CaY2Au2AgIn3 (Cm) by DFT-HSE06 (remark: doubtful: it includes the strain energy of another functional's geometry) → energy relative to the Amm2 order -4.349 meV/atom